First-principles data

| Formula | Space group | System | Theory | Remark | Dissociation barrier of adsorbed NH<sub>3</sub> (r2SCAN) [eV] | r2SCAN TS energy for NH<sub>3</sub> dissociation relative to the gas-phase molecule and clean surface [eV] |
|---|---|---|---|---|---|---|
| LuTiO3 | Cc | (010) surface | DFT (r2SCAN) | on (010), N next to Ti, H to O and Ti | 0.80 | -0.3 |